Calculated properties

formula & space group & case & theory & remark & result & experiment \\
\hline
BaSrZnP2 & Cmc21 & - & r2SCAN+rVV10 & - & pressure dependence ∂νi/∂P of the highest-frequency vibration 5.8 cm-1/GPa; Grüneisen parameter of the highest-frequency mode 0.99; lowest mode Grüneisen parameter γi, excluding modes below 50 cm-1 0.4; bulk modulus 47 GPa & - \\
Rb2HoBiS4 & P2/m & - & r2SCAN+rVV10 & - & formation energy per atom -1.56 eV atom⁻¹ & - \\
CaSO4 & Pmn21 & - & r2SCAN + spin-orbit coupling & - & spin splitting of the valence band 0.00 meV; conduction-band spin splitting Δc 0.00 meV & - \\
Ca3Ti2O7 & Pbcn & - & r2SCAN shifted to the HSE06 gap & - & RI at 589 nm (along a) 2.19; refractive index for 589 nm light polarised parallel to the b-axis 2.17; n (E ∥ c, λ = 589 nm) 2.14 & Ca3Ti2O7 (Cmc21): refractive index = 2.22 (at 589 nm, in the basal plane), refractive index = 2.16 (at 589 nm, along c) \\
C17H12F4O & P-1 & - & r2SCAN+rVV10 shifted to the HSE06 gap & - & refractive index at 589 nm in a direction 45° from the a axis 1.51; refractive index at 589 nm for light polarized in a second direction, also 45° from a 1.82; refractive index at 37° from [001] at a wavelength of 589 nm 2.39 & - \\
Pd2NbAl & P4/mmm & - & r²SCAN & - & shear modulus 76.8 GPa; tensile modulus 203 GPa; Poisson ratio 0.32; theoretical density 9.15 g/cc; bulk modulus 191 GPa; A^U 0.79 & - \\
RhPdZnAl & P4mm & - & DFT-LDA & - & electronic density of states near the Fermi level (within about 0.2 eV) 0.322 states/eV per atom; mean Fermi velocity ⟨vF⟩ 5.743 10⁵ m/s & - \\
NiIr2 & Immm & - & PBEsol + spin-orbit coupling & - & unscreened plasma frequency 5.7 eV; root-mean-square Fermi velocity 0.40 ×10⁶ m/s; density of states at the Fermi level for both spins 1.02 per eV per atom; λep 0.34; transport e-ph coupling strength (λtr) 0.35; energy below which phonons contribute 50% of the transport coupling constant λtr 19 meV & - \\
Y5RhIn4 & P4/mmm & - & r²SCAN & - & bulk resistivity times mean free path along the axis where the product is largest 54.1 ×10⁻¹⁶ Ω m²; transport spin polarization -5 % & - \\
HfPd8Sn2 & C2/m & - & r²SCAN & - & dNN(Pd–Sn) 2.64 Å; dNN(Hf–Pd) 2.76 Å; smallest palladium–palladium separation d_min 2.76 Å & - \\
monoclinic Ag2SiS3(001) deposited on orthorhombic Si2N2O(010) & - & - & r2SCAN+rVV10 & - & interfacial work of separation 1.12 J/m2; minimum interfacial distance 2.26 Å; interface dipole -1.29 eV & - \\
Al6N2P2SbAs & P1 & - & r²SCAN & - & mean interatomic distance between arsenic and its 4 nearest neighbouring atoms 2.446 Å & - \\
PtS & P42/m & Hf substituting for Pt (site 1 of 3), 1 in 16 & DFT-LDA & doubtful: it includes the strain energy of another functional's geometry & substitutional energy -1.76 eV & - \\
MgGaSbTe & R3m & - & r2SCAN+rVV10 & - & formation energy per atom -0.53 eV atom⁻¹ & - \\
Y3Rh4Ge4 & Immm & - & r²SCAN & - & CIELAB lightness L* 74; a* (CIELAB colour) 8; b* (CIELAB color) -1; C* 8 & - \\
Zr2NiAl & P-1 & - & r²SCAN & - & imaginary part of the interband dielectric function at 0.5 eV 92; imaginary part of the interband dielectric function at 0.75 eV 63; imaginary part of the interband dielectric function at 1 eV 45; imaginary part of the interband dielectric function at 1.25 eV 33; imaginary part of the interband dielectric function at 1.5 eV 27; imaginary part of the interband dielectric function at 2 eV 20 & - \\